Zr-La-Al-Hf-O glass (cation ratio Zr:La:Al:Hf = 44:22:20:14) | r2SCAN+rVV10 (remark: a learned potential made the glass; this method failed its lab check; its conductivities tend to be low) | Allen-Feldman thermal conductivity (100 K): 0.414 W/(m K) | Allen-Feldman thermal conductivity (150 K): 0.584 W/(m K) | Allen-Feldman thermal conductivity (200 K): 0.709 W/(m K) | Allen-Feldman thermal conductivity (250 K): 0.798 W/(m K) | Allen-Feldman thermal conductivity (400 K): 0.938 W/(m K) | Allen-Feldman thermal conductivity (500 K): 0.980 W/(m K)
HgPdP2O7 (space group C2/c) | HSE06 | theoretical least direct gap: 3.50 eV | theoretical band gap with spin-orbit coupling: 3.39 eV
TaTiW4 intermetallic (space group C2/m), [010] axis strained uniaxially by -0.8% | PET-MAD-S 1.6 (machine-learned potential) | volume: 16.3 Å³ per atom
zinc-blende Si0.5Ge0.5, B_{Ge}–Sn_{Ge} complex, ordered alloy | r²SCAN (remark: B_Ge–Sn_Ge(-1) can rearrange into a lower defect; Sn_Ge(0) can rearrange into a lower defect) | binding energy (positive if they attract) (B_Ge(-1) + Sn_Ge(0) → B_Ge–Sn_Ge(-1)): 0.06 eV
yttrium dititanate (010) surface (space group C2/m), Y-terminated, with 2 O beneath | r²SCAN | outer atoms move out from slab middle (Y): -0.24 Å
calcium cobalt hafnium nitride CaCoHf2N4 (space group Cmcm) | r²SCAN | field gradient Vzz (Ca): 2.25 ×10²¹ V/m² | field gradient's asymmetry (Ca): 0.38 | quadrupole coupling size (Ca): 2.22 MHz | highest NQR line (Ca): 0.469 MHz | field gradient Vzz (Co): 2.93 ×10²¹ V/m² | field gradient's asymmetry (Co): 0.92
ordered KBr0.25Cl0.75 (space group Cmmm) | r2SCAN+rVV10 | electron density of states mass: 0.43 m_e | effective density of conduction states at 300 K: 7e+18 per cm³ | distance to the next conduction band: 1.06 eV | hole mass: 3.7 m_e | hole density of states mass: 5.1 m_e | effective density of valence states at 300 K: 2.9e+20 per cm³
SrBi2Ta2O9(100) covered by Ni3S2(10-11) | r2SCAN+rVV10 with HSE06 band edges (remark: this method failed a lab check: a barrier's change between two metals on one substrate) | electron barrier: 0.41 eV | hole barrier: 3.32 eV
La2In intermetallic (space group Pnma) | r²SCAN | mean Bader charge (La): 0.91 e | mean Bader charge (In): -1.81 e
YCaAsSe (space group R3m) | r2SCAN+rVV10 | rms displacement at 298 K (Ca, c): 0.088 Å | rms displacement at 298 K (Ca, perpendicular to c): 0.090 Å | rms displacement at 298 K (Y, c): 0.082 Å | rms displacement at 298 K (Y, perpendicular to c): 0.078 Å | rms displacement at 298 K (As, c): 0.081 Å | rms displacement at 298 K (As, perpendicular to c): 0.077 Å
Sr3CaS4 (space group Cmmm) | r2SCAN+rVV10 | distance to the next valence band: 0.00 eV
Y2Mn4C5 (space group C2/m) | r²SCAN (remark: the magnetic order is undecided) | largest atomic moment: 2.56 μB | magnetisation: 0.44 T | size of the spin polarisation at Fermi level: 10 % | lead of parallel spins over the best other order: -80 meV per magnetic atom
zirconium copper phosphide Zr4CuP (space group P4/mcc), (101)-oriented surface, terminated by 2 Zr, with CuP beneath | r²SCAN | tensile surface stress averaged over directions: 1.9 N/m
CuIn0.5Ga0.5Se2 (space group I-42d), random alloy | r²SCAN | mixing energy: 5.2 meV/atom | interaction parameter: 0.083 eV per shared site | density: 5.62 g/cm³ | volume above Vegard's law: 0.0 %
IrCe4SeS2 (space group P2/m) | MACE-MPA-0 (machine-learned potential) (remark: without LO-TO splitting) | highest zone-center phonon frequency: 232 cm⁻¹
Cs3RbNa2Bi2 intermetallic (space group P3m1) | r2SCAN+rVV10 shifted to the HSE06 gap | theoretical onset above band gap: 0.29 eV | onset of direct absorption at 10 per μm: 1.69 eV | direct absorption at 589 nm: 35 per μm | efficiency of an ideal solar cell 0.5 μm thick by direct absorption: 13.4 %